## Sc3TiSb4 in Cmmm
r²SCAN results
energy above the convex hull: 52 meV per atom
cohesive energy Ec: 4.30 eV per atom
density of states at the Fermi level: 0.27 per eV per atom
unrenormalized Sommerfeld coefficient γ0: 5.04 mJ/(mol K²)
calculated density: 5.67 g/cm3
SOC-corrected formation energy: -0.930 eV per atom

## Ce2NSCl2 in Pmc21
r2SCAN+rVV10 results
energy above the convex hull: 116 meV per atom
cohesive energy Ec: 5.48 eV per atom
density of states at the Fermi level: 1.33 per eV per atom
unrenormalized Sommerfeld coefficient γ0: 18.72 mJ/(mol K²)
calculated density: 5.40 g/cm3

## Co3Ga in P63/mmc
r²SCAN results
energy above the convex hull: 82 meV per atom
cohesive energy Ec: 4.27 eV per atom
density of states at the Fermi level: 1.18 per eV per atom
unrenormalized Sommerfeld coefficient γ0: 11.12 mJ/(mol K²)
calculated density: 8.99 g/cm3

## Co2Pd5Pt5 in C2/m
r²SCAN results
energy above the convex hull: 27 meV per atom
cohesive energy Ec: 4.93 eV per atom
density of states at the Fermi level: 0.99 per eV per atom
unrenormalized Sommerfeld coefficient γ0: 27.8 mJ/(mol K²)
calculated density: 15.41 g/cm3
SOC-corrected formation energy: -0.065 eV per atom

## Ga3In2Mg4 in C2/m, monoclinic
r²SCAN results
energy above the convex hull: 82 meV per atom
cohesive energy Ec: 2.31 eV per atom
density of states at the Fermi level: 0.37 per eV per atom
unrenormalized Sommerfeld coefficient γ0: 7.92 mJ/(mol K²)
calculated density: 4.83 g/cm3

## Sr2MgIn3 in Cm
r²SCAN results
energy above the convex hull: 7 meV per atom
cohesive energy Ec: 2.60 eV per atom
density of states at the Fermi level: 0.36 per eV per atom
unrenormalized Sommerfeld coefficient γ0: 5.04 mJ/(mol K²)
calculated density: 5.00 g/cm3

## NbTi2Sc in P4/mmm, tetragonal
r²SCAN results
energy above the convex hull: 76 meV per atom
cohesive energy Ec: 4.88 eV per atom
density of states at the Fermi level: 1.51 per eV per atom
unrenormalized Sommerfeld coefficient γ0: 14.24 mJ/(mol K²)
calculated density: 5.00 g/cm3

## ordered CaGa0.75Al0.25 in Pmm2, orthorhombic
r²SCAN results
energy above the convex hull: 18 meV per atom
cohesive energy Ec: 3.02 eV per atom
density of states at the Fermi level: 0.45 per eV per atom
unrenormalized Sommerfeld coefficient γ0: 2.10 mJ/(mol K²)
calculated density: 3.14 g/cm3

## Sr2Pt3Zn4Sn in P-4m2
r²SCAN results
energy above the convex hull: 59 meV per atom
cohesive energy Ec: 3.64 eV per atom
density of states at the Fermi level: 0.30 per eV per atom
unrenormalized Sommerfeld coefficient γ0: 7.1 mJ/(mol K²)
calculated density: 9.34 g/cm3
SOC-corrected formation energy: -0.637 eV per atom

## CuPt2Co in P4/mmm, tetragonal
r²SCAN results
energy above the convex hull: 0.0 meV per atom
cohesive energy Ec: 5.17 eV per atom
density of states at the Fermi level: 0.64 per eV per atom
unrenormalized Sommerfeld coefficient γ0: 6.04 mJ/(mol K²)
calculated density: 15.89 g/cm3
SOC-corrected formation energy: -0.157 eV per atom

## Sn5Ir6B2 in P-62m, hexagonal
r²SCAN results
energy above the convex hull: 0.0 meV per atom
cohesive energy Ec: 5.80 eV per atom
density of states at the Fermi level: 0.19 per eV per atom
unrenormalized Sommerfeld coefficient γ0: 5.9 mJ/(mol K²)
calculated density: 13.69 g/cm3
SOC-corrected formation energy: -0.276 eV per atom

## IrLaP in I41md, tetragonal
r²SCAN results
energy above the convex hull: 36 meV per atom
cohesive energy Ec: 6.14 eV per atom
density of states at the Fermi level: 0.53 per eV per atom
unrenormalized Sommerfeld coefficient γ0: 3.75 mJ/(mol K²)
calculated density: 9.71 g/cm3
SOC-corrected formation energy: -1.315 eV per atom